r2SCAN+rVV10 with HSE06 band edges predicts that F on O's site in beta-PbO (space group Pbcm) (in the growth that favours it most) (remark: further charges may be stable) has a defect formation energy of the +1 charge state for E$_F$ at the valence band edge of -1.80 eV and a defect formation energy of the -1 charge state for E$_F$ at the valence band edge of 4.03 eV.